Q: What does r2SCAN+rVV10 give for In₂SiSe₃ (P1̄)?
A: The cell volume is 331.1 Å³, the number of formula units Z is 2 and the volume per atom is 27.59 Å³.

Task: estimate the r²SCAN result for Pa2CHTe2 (Ibam).
Answer: cell volume 499.7 Å³ and number of atoms in the cell 24

Q: What does PET-OMat-S (machine-learned potential) give for Cu8Ag (I4/mmm)?
A: The cell volume (18 atoms) is 224.6 Å³.

Task: estimate the HSE06 result for LuNi₄In (F4̄3m).
Answer: cell volume 334.6 Å³ and number of formula units Z 4

Q: What does r²SCAN give for Sr₂As₂O₃Se₂ (C2/c)?
A: The cell volume (Z = 4) is 772.9 Å³.

Task: estimate the HSE06 result for LiAg₇Al₈O₁₆ (P6̄m2).
Answer: cell volume (Z = 1) 348.2 Å³ and volume per atom 10.88 Å³

Q: What does HSE06 give for ZrHf2N (P4/nmm)?
A: The cell volume is 139.8 Å³, the number of formula units Z is 2 and the volume per atom is 17.47 Å³.

Q: What does PBEsol give for Cs₂OsO₂F₄ (C2/m)?
A: The cell volume (18 atoms) is 334.5 Å³.

Q: What does PET-OMat-S+D3(BJ) (machine-learned potential) give for CuAgCdSiSe2Te2 (Ama2)?
A: The cell volume is 838.0 Å³ and the number of atoms in the cell is 32.

Task: estimate the r²SCAN result for Ti₅Ir₄In (P4/mmm).
Answer: cell volume 158.0 Å³, number of atoms in the cell 10 and volume per atom 15.80 Å³

Q: What does PBEsol give for In₃GaAs₂Sb₂ (Pm)?
A: The cell volume is 239.8 Å³ and the number of formula units Z is 1.

Task: estimate the r²SCAN result for Cd3ZnS3Te (P3m1).
Answer: cell volume 208.9 Å³ and number of atoms in the cell 8

Q: What does PBEsol give for GaSc₄InN₆ (C2/m)?
A: The cell volume is 268.1 Å³ and the number of formula units Z is 2.

Q: What does PBEsol give for Li₂TaNbO₆ (R3)?
A: The cell volume (hexagonal axes) is 315.3 Å³ and the number of atoms in the cell is 30.

Q: What does HSE06 give for Ru7Co (Fm-3m)?
A: The cell volume is 412.7 Å³ and the number of formula units Z is 4.

Q: What does PBEsol give for Zr₂Fe (Cmcm)?
A: The cell volume (Z = 4) is 210.6 Å³.